At the DFT-r2SCAN level, LiAc2RhO6 [C2/m] shows a states at the Fermi level of 0.34 per eV per atom.
At the DFT-r2SCAN level, Ba2PtAu2 [C2/m, no. 12] shows a states at the Fermi level of 0.39 per eV per atom.
According to DFT-r2SCAN, YPdAu2 [Pmmn, no. 59] has a states at the Fermi level of 0.34 per eV per atom.
At the DFT-r2SCAN level, Pd5Al2Si [Pbam, no. 55] shows a states at the Fermi level of 0.35 per eV per atom.
According to r²SCAN+rVV10, Y6Ge3TeS2 [C2/m] has a states at the Fermi level of 0.15 per eV per atom.
At the DFT-r2SCAN level, EuSi6 [Cmcm, no. 63] shows a states at the Fermi level of 0.30 per eV per atom.
According to DFT-r2SCAN, Na5PbO5 [C2/m, no. 12] has a states at the Fermi level of 0.27 per eV per atom.
At the DFT-r2SCAN level, NiPt6Zn [P4/mmm, no. 123] shows a states at the Fermi level of 1.10 per eV per atom.
At the r²SCAN+rVV10 level, Sr2Rh3Bi4 [Fmmm, no. 69] shows a states at the Fermi level of 0.40 per eV per atom.
According to DFT-r2SCAN, SrPd4P2 [Cmmm, no. 65] has a states at the Fermi level of 0.44 per eV per atom.
At the DFT-r2SCAN level, Hf3GeN2 [P6_3/mmc, no. 194] shows a states at the Fermi level of 0.28 per eV per atom.
According to DFT-r2SCAN, Ti3IrCu2 [Cmmm, no. 65] has a states at the Fermi level of 0.74 per eV per atom.
At the DFT-r2SCAN level, Sc6AsSe3 [P2_1/m, no. 11] shows a states at the Fermi level of 0.52 per eV per atom.
According to DFT-r2SCAN, Mg2IrAg [P4/mmm, no. 123] has a states at the Fermi level of 0.29 per eV per atom.
According to DFT-r2SCAN, CaPt2B [P6_222, no. 180] has a states at the Fermi level of 0.41 per eV per atom.
At the DFT-r2SCAN level, WMoNi2P4 [P-6m2] shows a states at the Fermi level of 0.25 per eV per atom.
According to DFT-r2SCAN, CoInSn3 [C2/m, no. 12] has a states at the Fermi level of 0.41 per eV per atom.
At the r²SCAN+U level, Pu2Cl3F [C2/m] shows a states at the Fermi level of 0.73 per eV per atom.
At the DFT-r2SCAN level, Ba2AgAu6Bi [C2/m, no. 12] shows a states at the Fermi level of 0.33 per eV per atom.
At the DFT-r2SCAN level, Ca2MgZn3 [P63/mmc] shows a states at the Fermi level of 0.52 per eV per atom.
At the DFT-r2SCAN level, LaIr2SnAs [P4/nmm, no. 129] shows a states at the Fermi level of 0.33 per eV per atom.
According to DFT-r2SCAN, Sc4PtGa3 [P4/mmm, no. 123] has a states at the Fermi level of 0.36 per eV per atom.
At the DFT-r2SCAN level, CmNi2Pt3 [P6/mmm, no. 191] shows a states at the Fermi level of 0.85 per eV per atom.
At the DFT-r2SCAN level, Zr2IrPd [Amm2, no. 38] shows a states at the Fermi level of 0.80 per eV per atom.